Simulation summary

PrB3O6 (praseodymium metaborate) (C2/c), (10-1) surface plane, outermost layer 2 O, subsurface B, from the bulk band edges
functional: HSE
remark: 4f levels left out
VBM depth below vacuum: 7.81 eV

SrNbO3(010) [Pnma]/In(101) [I4/mmm]
functional: r2SCAN+rVV10
interfacial work of separation: 1.13 J/m2
smallest cross-interface atomic separation: 3.42 angstrom
V_CPD: -1.60 eV

Ti9SnO20 (C2/m), conduction electrons
functional: r2SCAN with spin–orbit coupling
Seebeck coefficient at 300 K and a carrier concentration of 1e+18 cm⁻³: -721 uV/K
Seebeck coefficient at 300 K and a carrier concentration of 1e+19 cm⁻³: -523 uV/K
Seebeck coefficient at 300 K and a carrier concentration of 1e+20 cm⁻³: -328 uV/K
Seebeck coefficient at 300 K and a carrier concentration of 1e+21 cm⁻³: -147 uV/K

Ba2CdGa7 (P-4m2)
functional: r²SCAN
mean Ba Bader volume: 26.4 Å3
mean Cd Bader volume: 23.4 Å3
mean Ga Bader volume: 22.0 Å3

Sn2PtSe6 (P-31m), two-dimensional crystal, N = 4 layers
functional: optB88-vdW
cleavage energy: 0.35 J/m2

ScMoN3 (Ama2)
functional: r²SCAN
cell volume per atom: 13.1 Å³ per atom

Ca4Mg3H14 (P-62m), start: r²SCAN
functional: G0W0@r2SCAN
smallest direct energy gap from single-shot GW with r²SCAN orbitals and eigenvalues: 5.59 eV
E_g,dir − E_g (G0W0 on r2SCAN): 0.03 eV

GaSnGe2 (I-42d)
functional: r²SCAN
color coordinate L*: 60
CIELAB a*: 2
CIELAB b*: -4
CIELAB chroma C*: 4

Au3Pt electrode on SiO2
functional: r2SCAN with HSE06 band edges
remark: a learned potential made the glass; doubtful
hole barrier height: 4.29 eV

α-sodium aluminate
functional: r2SCAN+U
formation energy per atom: -2.86 eV per atom
expt.: NaAlO2 (Pna21): formation enthalpy -1133 kJ/mol (298 K)

Zr3Si2 on Si(001), with segregated Ga
functional: r2SCAN with HSE06 band edges
remark: this method failed its lab check
electron barrier height: 0.26 eV
hole barrier height: 0.85 eV

Li2PdO2 (Immm), palladium vacancy (V_Pd), at the defect's most favorable μ limit
functional: r2SCAN with HSE06 band edges
remark: further charges may be stable
midgap formation energy: 1.49 eV

Tc(10-10) [P6_3/mmc]/TaN(100) [Fm-3m]
functional: r2SCAN+rVV10
interfacial work of separation: 3.70 J/m2
smallest cross-interface atomic separation: 2.14 angstrom
V_CPD: 1.57 eV

K2NaTlO3 (P21/c), (010) surface, ending in K over K and NaTlO, from the bulk band edges
functional: r²SCAN
VBM depth below vacuum: 4.11 eV

ScFeSi (I4/mmm)
functional: r2SCAN with spin–orbit coupling
spin part of the magnetisation: 0.51 T

SiO2 (silica) (P1)
functional: GGA-PBEsol
relative permittivity ε_r (electronic contribution, averaged over directions): 2.060
n_∞ (orientational average): 1.435
expt.: SiO2 (quartz): refractive index 1.544 (white light); SiO2 (α-quartz, P3121): electronic permittivity 2.4